Within PBEsol, the (110) surface of RuRhZnSn [F-43m] (8.7 Å film) is found to have an E_vac − EF of 4.7 eV.